Calculated properties

CrW3Si8 (space group C222) by LAK -> density of states within about 0.4 eV of the Fermi level 0.265 states/eV per atom
rhombohedral ZrSi6CGe6 (space group R3m, rhombohedral) by GGA-PBEsol -> density of states within about 0.4 eV of the Fermi level 0.313 states/eV per atom
tetragonal La2Rh3ZnP4 (space group P-4m2, tetragonal) by r2SCAN+SOC -> density of states within about 0.4 eV of the Fermi level 0.351 states/eV per atom
Ta2AlC MAX phase (space group P63/mmc), Ir substituting for Ta, 1 in 16 by r²SCAN -> density of states within about 0.4 eV of the Fermi level 0.339 states/eV per atom
α-Ta2C (space group P-3m1), Ir substituting for Ta, 1 in 18 by GGA-PBEsol -> density of states within about 0.4 eV of the Fermi level 0.327 states/eV per atom
trigonal CVMo (space group P3m1, trigonal), 1 + 1 superlattice by v2-sregTM -> density of states within about 0.4 eV of the Fermi level 0.495 states/eV per atom
Zr3CuAuIn (space group P4/mmm), 1 + 1 superlattice by GGA-PBEsol -> density of states within about 0.4 eV of the Fermi level 0.893 states/eV per atom
VMoSb4 (space group Cm), As substituting for Sb (next to 2 Mo, 3 Sb and 1 V), 1 in 24 by r²SCAN -> density of states within about 0.4 eV of the Fermi level 0.475 states/eV per atom